DFT results

TiFeAl2 [I4/mmm] by r2SCAN -> mass density 4.61 g/cc, decomposition energy ΔEd (compound minus competing phases) 158 meV atom⁻¹, atomization energy per atom 4.36 eV/atom, DOS(EF) 0.54 per eV per atom